Simulation summary

PET-OMat-S (machine-learned potential) gives MoSn2 (P6_222) a cell volume V of 179.9 Å³, a number of atoms in the cell of 9 and a volume per atom of 19.99 Å³. PBEsol gives BaAgAl3 (I4mm) a unit cell volume of 227.5 Å³ and a number of atoms in the cell of 10. PET-OMat-S (machine-learned potential) gives Cs2U2HfTiTe10 (P2/m) a cell volume V of 575.4 Å³ and a number of formula units Z of 1. PBE gives SnS2O7 (P2_1) a unit-cell volume of 389.8 Å³ and a number of atoms in the cell of 20. PBE+U gives Mg2Cr3AlO8 (C2/m) a unit-cell volume of 296.0 Å³ and a number of atoms in the cell of 28. SCAN gives Hf6InGaN (F-43m) a unit cell volume (36 atoms) of 663.6 Å³. r²SCAN predicts that Lu2ZnO4 (Cmc2_1) has a cell volume of 332.6 Å³, a number of formula units Z of 4 and a volume per atom of 11.88 Å³. r²SCAN predicts that CsCuZrSe3 (Cmcm) has a unit cell volume of 649.7 Å³ and a number of atoms in the cell of 24. MACE-MPA-0 (machine-learned potential) predicts that Ga2BAs3 (I-4m2) has a cell volume of 242.0 Å³, a number of atoms in the cell of 12 and a volume per atom of 20.17 Å³. r²SCAN predicts that Ba6Mg23 (Fm-3m) has a volume of the unit cell (116 atoms) of 3521 Å³ and a volume per atom of 30.35 Å³. PBEsol gives Ti8FeCoRh2 (I4/mmm) a unit-cell volume of 341.8 Å³, a number of atoms in the cell of 24 and a volume per atom of 14.24 Å³. r2SCAN+rVV10 predicts that GaSiTe (R-3m) has a conventional cell volume (hexagonal axes, 18 atoms) of 478.8 Å³. r²SCAN gives Li2ZnO2 (P-3m1) a unit-cell volume (5 atoms) of 42.90 Å³. r2SCAN0 gives rock salt RbH (Fm-3m) a cell volume of 215.1 Å³ and a number of formula units Z of 4. PET-OMAD-S (machine-learned potential) gives ZrSiO4 (Cmmm) a volume of the conventional unit cell (12 atoms) of 123.2 Å³ and a volume per atom of 10.27 Å³. PET-OMat-S (machine-learned potential) gives Na2ZrSeO6 (R-3) a conventional cell volume (hexagonal axes, 30 atoms) of 342.8 Å³.